Simulation summary

DFT (PBEsol) gives SnC [R3m, No. 160] a calculated Eg^dir of 0.820 eV.

vdW-DF-cx predicts that In4ZnMgO8 [F-43m, No. 216] (uniaxially strained by -0.75% along [111]) has a calculated Eg^dir of 1.661 eV.